Calculated properties

Ag₆TaVS₈ (No. 115) by r2SCAN and r2SCAN+rVV10 (remark: signs depend on the cell's orientation) → Pockels tensor component r13 (electronic part) -0.01 pm/V, Pockels tensor component r51 (electronic part) -0.01 pm/V